Simulation summary

[LDA] monoclinic Al4N2PAs [Cm] (remark: doubtful: it includes the strain energy of another functional's geometry): formation energy from the elements = -0.8 eV atom⁻¹
[r2SCAN] tetragonal Rb2ZnGeSe4 [I-42m]: formation energy from the elements = -1.0 eV atom⁻¹